Calculations on Al2Sc3N5 in #139 with r2SCAN yield a unit-cell volume of 206.0 Å³, a number of formula units Z of 2 and a volume per atom of 10.30 Å³. With LDA, we obtain for Mg4OF6 in #137 a unit-cell volume (22 atoms) of 222.8 Å³ and a volume per atom of 10.13 Å³. With r²SCAN+rVV10, we obtain for Tl2Cs3Cl5 in #65 a unit-cell volume of 628.2 Å³ and a number of atoms in the cell of 20. Calculations on GaPd in #221 with HSE06 yield a unit-cell volume (2 atoms) of 29.35 Å³. With r²SCAN+rVV10, we obtain for Au2KCs3Br2 in #123 a cell volume of 571.2 Å³, a number of atoms in the cell of 16 and a volume per atom of 35.70 Å³. Calculations on Al3Np in #221 with r2SCAN yield a unit-cell volume of 76.13 Å³, a number of formula units Z of 1 and a volume per atom of 19.03 Å³. With B1WC, we obtain for AlPS2Se2 in #1 a conventional cell volume (6 atoms) of 141.9 Å³. With PBEsol, we obtain for L11 CuNi in #166 a cell volume V (hexagonal axes) of 64.96 Å³, a number of formula units Z of 3 and a volume per atom of 10.83 Å³. Calculations on Ni4YAs2 in #166 with r2SCAN yield a volume of the conventional unit cell (hexagonal axes, 21 atoms) of 299.0 Å³ and a volume per atom of 14.24 Å³. Calculations on NaBa3Ru2O9 in P63/mmc with r2SCAN yield a volume of the unit cell (Z = 2) of 432.0 Å³. Calculations on CdCaCs2F6 in #225 with r2SCAN yield a unit cell volume (Z = 4) of 727.2 Å³ and a volume per atom of 18.18 Å³. Calculations on HfLi2I6 in #148 with r²SCAN+rVV10 yield a cell volume V (hexagonal axes, Z = 3) of 912.9 Å³.